## B19 TiPd, -1.2% biaxial strain parallel to (100)
HSE results
lowest q = 0 optical phonon frequency ν_opt (minus sign if imaginary): 81.76 cm-1

## Cu2InGaS4 [I-4, #82], +0.75% uniaxial strain parallel to [110]
HSE results
lowest q = 0 optical phonon frequency ν_opt (minus sign if imaginary): 73.99 cm-1

## BaTiN2 [I-42d, #122], at 10 GPa
r²SCAN results
lowest q = 0 optical phonon frequency ν_opt (minus sign if imaginary): 86.70 cm-1
⟨ε∞⟩: 7.173
direction-averaged n(0): 2.678
optical birefringence (extraordinary minus ordinary): -0.199

## Mn2RuC6N6 [P-31m, #162]
HSE results
remark: not the ground state
lowest q = 0 optical phonon frequency ν_opt (minus sign if imaginary): 116.0 cm-1

## RhAg2CuAl4 [P3m1, #156]
HSE results
lowest q = 0 optical phonon frequency ν_opt (minus sign if imaginary): 44.75 cm-1

## MoPt2 [Immm, #71], -1% uniaxial strain parallel to [010]
MEAM (force field) results
lowest q = 0 optical phonon frequency ν_opt (minus sign if imaginary): 89.78 cm-1

## Ge2In2Te5 [P-3m1, #164]
rVV10 results
lowest q = 0 optical phonon frequency ν_opt (minus sign if imaginary): 26.27 cm-1

## FePt2Ni [P4/mmm, #123], -1.5% uniaxial strain parallel to [001]
GGA-PBEsol results
lowest q = 0 optical phonon frequency ν_opt (minus sign if imaginary): 108.6 cm-1

## RbCaSbI6 [P312, #149], +1.5% biaxial strain in (0001), no Poisson relaxation
SG4 results
lowest q = 0 optical phonon frequency ν_opt (minus sign if imaginary): 15.88 cm-1

## BaPdZnAs2 [I-4m2]
GGA-PBEsol results
lowest q = 0 optical phonon frequency ν_opt (minus sign if imaginary): -37.56 cm-1

## Pb5S4Se [R-3m]
GGA-PBEsol results
lowest q = 0 optical phonon frequency ν_opt (minus sign if imaginary): 32.95 cm-1

## BaSrZn4O6 [C2/m, #12]
rigid-ion Morse (force field) results
remark: doubtful: it relaxed to a cell whose proportions differ from the given one's by over 8%
lowest q = 0 optical phonon frequency ν_opt (minus sign if imaginary): 35.64 cm-1